Computed values

trigonal YZr3C2S2 (P3m1) by DFT-r2SCAN → bare plasma frequency ωpl 3.19 eV, rms Fermi velocity ⟨v_F²⟩^(1/2) 4.11 ×10⁵ m/s, product of resistivity and mean free path 21.2 ×10⁻¹⁶ Ω m², minimum plasma energy ħω_p 1.48 eV, plasma frequency along the direction where it is highest 3.77 eV, ρ0λ along the best axis 15.8 ×10⁻¹⁶ Ω m²